Within DFT (LDA), LiZnSeH (R-3m) (remark: doubtful: it relaxed to a cell whose proportions differ from the given one's by over 8%) is found to have a unit cell volume (hexagonal axes, 24 atoms) of 350.3 Å³ and a volume per atom of 14.59 Å³.
SrPtSn (Pnma, orthorhombic) was studied in r²SCAN+rVV10, where its unit cell volume equals 289.0 Å³ and its number of atoms in the cell equals 12.